{"formula": "cubic SrCaTi2O6", "sg": "Fm-3m", "xc": "r²SCAN", "unit cell volume (40 atoms) [Å³]": 467.4, "volume per atom [Å³]": 11.68}
{"formula": "rhombohedral Li3MoS3F3", "sg": "R3", "xc": "r²SCAN", "unit cell volume (hexagonal axes, 30 atoms) [Å³]": 457.8}